{"compound": "ordered In0.2Al0.4Ga0.4Sb", "space_group": "No. 8", "system": "ordered variant in Cm", "method": "r2SCAN", "m_h* (harmonic average over directions) [m₀]": 0.129, "energy relative to the ordered Imm2 structure [meV per atom]": -0.758}
{"compound": "PtSbTe", "space_group": "P3m1", "system": "spin-orbit: if heavy", "method": "the Boltzmann equation for a metal (on r²SCAN's electron-phonon coupling, with PBEsol's spin-orbit correction)", "phonon-limited electrical resistivity at 300 K (r2SCAN, including any spin-orbit correction) [micro-ohm cm]": 21.98, "electrical resistivity due to phonon scattering at 300 K along the least resistive direction [micro-ohm cm]": 18.79, "ratio of the resistivity along the least conductive direction to that along the most conductive": 1.77, "electron λ_mfp (300 K, r2SCAN, any SOC correction applied) [nm]": 7.3, "τ_Drude (300 K, r2SCAN, SOC-corrected where applicable) [fs]": 7.4, "r2SCAN square-wire resistivity ρ (w = 8 nm, T = 300 K, any SOC correction included) [micro-ohm cm]": 33.9}
{"compound": "ZrTiIn2", "space_group": "P4/mmm", "method": "r2SCAN", "second-order elastic constant C11 [GPa]": 147, "second-order elastic constant C12 [GPa]": 70.6, "second-order elastic constant C13 [GPa]": 67.6, "second-order elastic constant C33 [GPa]": 161, "second-order elastic constant C44 [GPa]": 80.1, "second-order elastic constant C66 [GPa]": 66.0}
{"compound": "Y5Co2Au", "space_group": "No. 140", "method": "r2SCAN", "magnitude of the Co spin magnetic moment with spin-orbit coupling [Bohr magnetons]": 1.21}
{"compound": "V2FePt", "space_group": "No. 123", "method": "r2SCAN", "modulus of rigidity (G) [GPa]": 94.6, "Young's modulus [GPa]": 248, "Poisson ratio (ν)": 0.31, "volumetric mass density [g/cm3]": 11.3, "inverse volume compressibility [GPa]": 217, "universal anisotropy index A^U": 1.4}
{"compound": "HfNb2P", "space_group": "No. 63", "method": "r2SCAN", "total DOS at the Fermi energy calculated with SOC [per eV per atom]": 0.40, "cohesive energy with SOC [eV/atom]": 6.38}
{"compound": "Cd5OTe4", "space_group": "No. 119", "system": "at a pressure of 2 GPa", "method": "SCAN", "computed min. direct gap [eV]": 0.812}
{"compound": "barium oxide", "space_group": "No. 136", "method": "PBEsol", "minimum optical phonon frequency ω_min at the Γ point (imaginary modes negative) [cm^-1]": 28.39}
{"compound": "SbSe2(20-1)", "space_group": "No. 12", "system": "Se termination above Se and Sb", "method": "r²SCAN+rVV10", "out-of-plane displacement of outer selenium atoms (positive away from the slab centre) [angstrom]": 0.01}
{"compound": "ordered Cd0.5Zn0.5Te", "space_group": "No. 8", "system": "positive charge carriers (holes)", "method": "r²SCAN+SOC", "S (300 K, doping 1e+18 cm⁻³) [μV/K]": 410, "S (300 K, doping 1e+19 cm⁻³) [μV/K]": 231, "S (300 K, doping 1e+20 cm⁻³) [μV/K]": 112, "S (300 K, doping 1e+21 cm⁻³) [μV/K]": 30}
{"compound": "Pu2TiF8", "space_group": "No. 12", "method": "r²SCAN+U", "E_f [eV/atom]": -3.89}
{"compound": "Al2SiTe", "space_group": "No. 122", "method": "LDA", "computed energy band gap [eV]": 0.90}
{"compound": "CrCoIr2", "space_group": "No. 63", "method": "r2SCAN", "product of resistivity and electron mean free path along the least favourable axis [×10⁻¹⁶ Ω m²]": 12.1, "transport spin polarization [%]": -27}
{"compound": "Sr2HfZn", "space_group": "No. 139", "method": "r2SCAN", "volumetric mass density [g/cm3]": 5.49, "energy relative to competing phases [meV per atom]": 755, "crystal binding energy relative to isolated atoms [eV/atom]": 2.23, "density of states at the Fermi level [per eV per atom]": 0.75}
{"compound": "ZnO–Mg0.3125Zn0.6875O heterointerface, (10−10) orientation, at the in-plane lattice constant of ZnO", "method": "HSE06+SOC", "remark": "this method failed a lab check: barrier for holes", "valence band step from Mg0.3125Zn0.6875O to ZnO [eV]": 0.304}
{"compound": "Pt2Mo-type MoNi2", "space_group": "Immm", "method": "HISS", "computed energy band gap [eV]": 0.00}
{"compound": "Bi14MoO24", "space_group": "No. 87", "method": "r2SCAN", "energy above the hull (EAH) [meV per atom]": 110, "crystal binding energy relative to isolated atoms [eV/atom]": 4.00, "volumetric mass density [g/cm3]": 8.86, "spin-orbit-corrected formation energy per atom [eV/atom]": -1.121}
{"compound": "dicalcium silicate", "space_group": "No. 12", "method": "r2SCAN", "E_f [eV/atom]": -3.06, "expt.": "Ca2SiO4 (β, P21/c): formation enthalpy -551.5 kcal/mol (298 K)"}
{"compound": "P4mm PbTiO3(100) on R-3m SnSb2Te4(0001)", "method": "r²SCAN+rVV10", "ideal work of separation (W_sep) [J m-2]": 0.395, "minimum distance across the interface d_min [angstrom]": 3.20, "dipole potential step across the interface [eV]": 0.438}
{"compound": "KInTe2", "space_group": "No. 140", "method": "Boltzmann equation in r²SCAN+rVV10", "wave-like tunneling fraction of the lattice thermal conductivity at 300 K from the Boltzmann transport equation with r2SCAN [%]": 3.00, "anisotropy factor κ_lat(max)/κ_lat(min) at T = 300 K from the BTE with the r2SCAN meta-GGA": 2.82, "lowest principal lattice thermal conductivity at 300 K from the phonon Boltzmann equation with r2SCAN force constants [W/m-K]": 1.10, "average phonon linewidth-to-frequency ratio at 300 K from the Boltzmann transport equation with r2SCAN [%]": 2.40, "r2SCAN BTE lattice thermal conductivity at 300 K, averaged over x, y and z [W/m-K]": 1.76}
{"compound": "Ba3SrRu2O9", "space_group": "No. 164", "method": "r2SCAN", "modulus of rigidity (G) [GPa]": 62.2, "Young's modulus [GPa]": 157, "Poisson ratio (ν)": 0.26, "volumetric mass density [g/cm3]": 6.35, "inverse volume compressibility [GPa]": 104, "universal anisotropy index A^U": 0.71}
{"compound": "La2MgZnN", "space_group": "No. 123", "system": "at a pressure of 3 GPa", "method": "HISS", "mean atomic volume [Å³ per atom]": 21.9}
{"compound": "TiTa13C7(11-21)", "space_group": "No. 143", "method": "r2SCAN", "surface energy σ [J m-2]": 3.06}
{"compound": "AgCrTiS4", "space_group": "No. 24", "system": "neutral Ag monovacancy (VAg), Ag-rich growth conditions", "method": "r2SCAN", "formation energy E_f [eV]": 0.64}
{"compound": "La3Pd6Al2", "space_group": "Im-3m", "method": "r2SCAN", "EFG tensor eigenvalue V_zz for La [×10²¹ V/m²]": 14.6, "electric field gradient asymmetry η at the lanthanum nucleus": 0.00, "magnitude of e²qQ/h at the La site [MHz]": 72.5, "highest nuclear quadrupole resonance frequency of lanthanum [MHz]": 15.5, "EFG tensor eigenvalue V_zz for Pd [×10²¹ V/m²]": 11.0, "electric field gradient asymmetry η at the palladium nucleus": 0.68}
{"compound": "CeMg2H7", "space_group": "No. 92", "method": "r2SCAN", "volumetric mass density [g/cm3]": 3.50}
{"compound": "Ba3Mg2Bi4", "space_group": "C2/m", "method": "r²SCAN+rVV10", "total DOS at the Fermi energy calculated with SOC [per eV per atom]": 0.12}
{"compound": "TaWNiAl", "space_group": "No. 216", "method": "WC", "density of states within about 0.2 eV of the Fermi energy [states/eV per atom]": 0.720, "average Fermi velocity [10⁵ m/s]": 2.031}
{"compound": "Ba2Y(CO3)2F3", "space_group": "No. 60", "method": "r2SCAN", "K_0 [GPa]": 75}
{"compound": "V2WTi", "space_group": "No. 225", "system": "at a pressure of 3 GPa", "method": "HSE06", "density of states within about 0.2 eV of the Fermi energy [states/eV per atom]": 1.316, "average Fermi velocity [10⁵ m/s]": 4.656}
{"compound": "indium phosphide", "system": "interstitial Al (Al_i) diffusion, zinc-blende, +1 charge state", "method": "CCSD(T) embedded in RPA+", "remark": "The program warned of gap_may_close; The region's orbitals weren't clearly set apart from the rest in both structures, so the two regions may not be alike", "3D migration barrier [eV]": 0.64}
{"compound": "CaCoSiH", "space_group": "No. 129", "method": "r2SCAN", "mean atomic volume [Å³ per atom]": 14.6}